According to DFT-PBEsol, Sr3Ge2O7 (space group I4/mmm) has a unit cell volume of 290.3 Å³ and a number of formula units Z of 2.
At the PBE+D3(BJ) level, HfSn2S3Se3 (space group P3m1) shows a volume of the conventional unit cell of 213.7 Å³ and a number of formula units Z of 1.
At the DFT-r2SCAN level, SrB6C15N3 (space group P-6, hexagonal) shows a volume of the unit cell (25 atoms) of 325.0 Å³.
At the DFT-PBEsol level, WCu2Ag (space group P4/mmm) shows a cell volume V (Z = 1) of 55.10 Å³.
According to DFT-r2SCAN, K4RhO4 (space group I4/m, tetragonal) has a unit cell volume (18 atoms) of 327.1 Å³.
According to r2SCAN+D3(BJ), bismuth(III) sulfide (Bi2S3) (space group R-3m, rhombohedral) has a unit cell volume (hexagonal axes, 15 atoms) of 391.3 Å³ and a volume per atom of 26.09 Å³.
According to MACE-MPA-0 (machine-learned potential), YAlTaNbO8 (space group P2, monoclinic) has a unit cell volume of 143.0 Å³, a number of formula units Z of 1 and a volume per atom of 11.92 Å³.
According to r2SCAN+D3(BJ), Nb8Ga (space group Fmmm, orthorhombic) has a unit cell volume of 627.3 Å³ and a number of atoms in the cell of 36.
At the r2SCAN-L level, In4AlAs4Sb (space group Cm, monoclinic) shows a unit cell volume of 576.9 Å³, a number of formula units Z of 2 and a volume per atom of 28.85 Å³.
At the DFT-PBEsol level, Ru4CuAl3 (space group R-3m, rhombohedral) shows a cell volume (hexagonal axes) of 312.3 Å³ and a number of atoms in the cell of 24.
At the PBE+D3(BJ) level, InGaS2 (space group R3m, rhombohedral) shows a cell volume V (hexagonal axes) of 284.9 Å³ and a number of formula units Z of 3.
At the MACE-MPA-0 (machine-learned potential) level, ordered GaP0.5Sb0.5 (space group Pmc2_1, orthorhombic) shows a unit cell volume of 200.3 Å³ and a number of atoms in the cell of 8.
According to DFT-r2SCAN, Hf2ZrHgB4 (space group P-6m2, hexagonal) has a unit cell volume (Z = 1) of 103.4 Å³.
According to rev-vdW-DF2, niobium subcarbide (Nb2C) (space group P-3m1, trigonal) has a cell volume (3 atoms) of 42.06 Å³ and a volume per atom of 14.02 Å³.
At the DFT-HSE06 level, Mg2ZnCd2O5 (space group Imm2, orthorhombic) shows a unit cell volume of 269.2 Å³ and a number of formula units Z of 2.
According to PET-OMat-S (machine-learned potential), Au4Cu5Zn (space group C2/m, monoclinic) has a cell volume of 291.4 Å³ and a number of atoms in the cell of 20.
At the DFT-r2SCAN level, MoRh2Cu (space group I4/mmm, tetragonal) shows a conventional cell volume of 108.8 Å³, a number of formula units Z of 2 and a volume per atom of 13.60 Å³.
At the DFT-HSE06 level, TaNb2Mo3 (space group P4/mmm, tetragonal) shows a unit cell volume (6 atoms) of 98.76 Å³ and a volume per atom of 16.46 Å³.
At the DFT (LDA) level, La2C2SO (space group Cm, monoclinic) shows a volume of the conventional unit cell (Z = 2) of 238.7 Å³ and a volume per atom of 19.89 Å³.
At the DFT-r2SCAN level, HfTiNi2 (space group P2_1/m, monoclinic) shows a unit cell volume of 118.0 Å³ and a number of formula units Z of 2.
At the DFT-r2SCAN level, Li12BiSb3 (space group Pm-3m, cubic) shows a unit cell volume (Z = 1) of 284.1 Å³.
At the DFT-r2SCAN level, Ba5InAl5 (space group P-6m2, hexagonal) shows a conventional cell volume of 363.7 Å³ and a number of formula units Z of 1.
At the PET-OMat-S (machine-learned potential) level, Ir4Pd5 (space group I4/mmm, tetragonal) shows a cell volume V of 266.4 Å³, a number of formula units Z of 2 and a volume per atom of 14.80 Å³.
According to DFT-PBE, ordered Si0.5Ge0.5 (space group P6_3/mmc, hexagonal) has a unit cell volume of 73.19 Å³ and a number of atoms in the cell of 4.
According to MS1, Ca4GeS5 (space group I4, tetragonal) (remark: doubtful: the cell isn't fully relaxed) has a volume of the unit cell (20 atoms) of 466.3 Å³.
At the DFT-HSE06 level, LaScNi4In2 (space group P-6m2, hexagonal) shows a cell volume of 142.4 Å³ and a number of formula units Z of 1.
At the DFT-PBE level, AlGa2P3O12 (space group C2) shows a volume of the conventional unit cell of 490.7 Å³, a number of formula units Z of 2 and a volume per atom of 13.63 Å³.
At the DFT-HSE06 level, BiSc3O6 (space group Ia-3, cubic) shows a unit cell volume of 1046 Å³ and a number of atoms in the cell of 80.
According to DFT-PBEsol, SrFe2ZrO6 (space group P4/mmm) has a cell volume V of 102.4 Å³ and a number of formula units Z of 1.
At the DFT-r2SCAN level, rubidium tellurite (Rb2TeO3) (space group P-3, trigonal) shows a unit-cell volume (12 atoms) of 275.0 Å³ and a volume per atom of 22.92 Å³.
According to DFT-PBEsol, infinite-layer CaCuO2 has a conventional cell volume of 46.13 Å³ and a number of formula units Z of 1.
According to DFT-PBEsol, AgIn (space group P-6m2, hexagonal) has a unit cell volume of 39.83 Å³ and a number of atoms in the cell of 2.